With a learned potential, harmonic, at constant volume, on a structure that the potential relaxed and DFT didn't, we obtain for LiCa3AsO6 in No. 167 (element: Ca) a constant-volume heat capacity C_V at 298 K (MLIP, harmonic approximation) of 208 J/(mol K).
Calculations on Mg4CuTl5 in No. 83 with PBEsol, quasi-harmonic to first order, at constant pressure, with the electrons' part, if any yield a C_p at 300 K (PBEsol) of 258 J/(mol K).
With a learned potential, harmonic, at constant volume, on a structure that the potential relaxed and DFT didn't, we obtain for La2CBr in No. 194 a constant-volume heat capacity C_V at 298 K (MLIP, harmonic approximation) of 92.8 J/(mol K).
With self-consistent phonons (a learned potential corrected by r2SCAN, on DFT's structure as the potential relaxed it when warm), we obtain for SnIrSe in No. 14 (temperature: 300) a SCPH phonon entropy S_ph(300 K) from an ML potential with an r²SCAN correction of 100.8 J/(mol K), a dynamical stabilization temperature (SCPH, r2SCAN-corrected potential) of 0.0 K and an anharmonicity measure σ^A at 300 K without zero-point motion (SCPH, r2SCAN-corrected potential) of 0.16.
With r2SCAN, harmonic, we obtain for Cu3Ni(OH)6Cl2 in No. 166 a vibrational entropy S_vib at 298 K (r2SCAN) of 292 J/(mol K), a softest cell-doubling zone-boundary phonon in r2SCAN (imaginary frequencies given as negative) of 48 cm^-1, a max. phonon frequency at q = 0 (r2SCAN, without NAC) of 3507 cm^-1, a mode-averaged phonon frequency ω_avg from the r2SCAN meta-GGA of 769 cm^-1, an E_ZPE (r2SCAN) of 143.1 meV atom⁻¹ and a phonon ω_min (r2SCAN, negative if imaginary, else 0) of 0 cm^-1.
With PBEsol, we obtain for body-centered cubic Na (remark: doubtful) a direction-averaged CLTE at 300 K of 54.88 ppm/°C, a Grüneisen coefficient at a temperature of 300 K of 1.168, an isobaric heat capacity at 300 K of 26.28 J/(mol K) and a S at 298.15 K of 48.31 J/(mol K). When it is measured, the linear thermal expansion coefficient is 71 10⁻⁶/K (bcc, 293 to 373 K), the Grüneisen parameter is 1.25 (bcc), the heat capacity is 28.19 J/(mol K) (298 K) and the standard entropy is 51.3 J/(mol K) (bcc, 298 K).
With PBEsol, harmonic, we obtain for Ta3ReTc2 in No. 164 an upper bound over lower bound of the lowest phononic bandgap from DFT-PBEsol (taken as 1 without a gap) of 1.05, a PBEsol zero-point energy of 32.3 meV atom⁻¹ and a vibrational contribution to the entropy at T = 298 K from DFT-PBEsol of 187.2 J/(mol K).
With r2SCAN, harmonic, we obtain for Li4ZnPF3 in Cmcm an upper-to-lower edge frequency ratio of the lowest phonon band gap (r2SCAN, 1 if no gap) of 1, an E_ZPE (r2SCAN) of 53.6 meV atom⁻¹ and a vibrational entropy S_vib at 298 K (r2SCAN) of 194.4 J/(mol K).
With PBEsol, harmonic, we obtain for half-Heusler TiNiSn (element: Sn) an upper bound over lower bound of the lowest phononic bandgap from DFT-PBEsol (taken as 1 without a gap) of 1.21, a PBEsol zero-point energy of 36.8 meV atom⁻¹, a vibrational contribution to the entropy at T = 298 K from DFT-PBEsol of 86.4 J/(mol K), a harmonic lattice specific heat at 298 K computed with the PBEsol functional of 69.0 J/(mol K), a Sn-projected mean phonon frequency from PBEsol of 152 cm^-1 and a Sn RMS thermal displacement per Cartesian direction at 298 K from PBEsol of 0.067 Å.
With PBEsol, we obtain for Ba3Al3SiGe2H3 in No. 146 a mean high-frequency relative permittivity of 15.27, a direction-averaged CLTE at 300 K of 12.20 ppm/°C, a Grüneisen coefficient at a temperature of 300 K of 1.170, an isobaric heat capacity at 300 K of 227.4 J/(mol K), a S at 298.15 K of 312.7 J/(mol K) and a zero-frequency electronic refractive index (directional average) of 3.907.
Calculations on MgZn3O4 in No. 221 with PBEsol yield a direction-averaged CLTE at 300 K of 12.87 ppm/°C, a Grüneisen coefficient at a temperature of 300 K of 1.943, an isobaric heat capacity at 300 K of 170.96 J/(mol K) and a S at 298.15 K of 170.96 J/(mol K).
Calculations on PtCuAl2 in P-6m2 with PBEsol yield a lowest zone-center optical phonon frequency (negative if imaginary) of 82.55 cm^-1, a direction-averaged CLTE at 300 K of 14.05 ppm/°C, a CTE perpendicular to c at 300 K of 19.04 ppm/°C, a linear thermal expansion coefficient parallel to the c axis at 300 K of 4.070 ppm/°C, a Grüneisen coefficient at a temperature of 300 K of 2.251 and an isobaric heat capacity at 300 K of 95.64 J/(mol K).